Calculated properties

When LaMg₂Co (space group Cmcm) is calculated with DFT (r2SCAN), the plasma frequency is 1.86 eV, the rms Fermi velocity is 2.50 ×10⁵ m/s, the resistivity times mean free path is 38.7 ×10⁻¹⁶ Ω m², the lowest plasma frequency is 1.55 eV, the highest plasma frequency is 2.20 eV and the resistivity times mean free path along best axis is 30.5 ×10⁻¹⁶ Ω m².
We ran DFT (r2SCAN) on Cu2Ag7 (space group C2/m) and found that its plasma frequency is 8.22 eV, its rms Fermi velocity is 12.4 ×10⁵ m/s, its resistivity times mean free path is 9.39 ×10⁻¹⁶ Ω m², its lowest plasma frequency is 7.99 eV, its highest plasma frequency is 8.44 eV and its resistivity times mean free path along best axis is 9.02 ×10⁻¹⁶ Ω m².
When Sc₃NiAl₂ (space group P4/mmm) is calculated with DFT (r2SCAN), the plasma frequency is 3.54 eV, the rms Fermi velocity is 4.48 ×10⁵ m/s, the resistivity times mean free path is 18.5 ×10⁻¹⁶ Ω m², the lowest plasma frequency is 2.98 eV, the highest plasma frequency is 3.79 eV and the resistivity times mean free path along best axis is 16.4 ×10⁻¹⁶ Ω m².
When Rb₂Zn₃AcF₁₂ (space group R3̄m) is calculated with DFT (r2SCAN), the plasma frequency is 0.93 eV, the rms Fermi velocity is 0.99 ×10⁵ m/s, the resistivity times mean free path is 62.1 ×10⁻¹⁶ Ω m², the lowest plasma frequency is 0.19 eV, the highest plasma frequency is 1.13 eV and the resistivity times mean free path along best axis is 42.4 ×10⁻¹⁶ Ω m².